We ran DFT (r2SCAN) on the tantalum niobium oxide TaNbO4 (P2/c) and found that its ΔE_f is -2.81 eV per atom.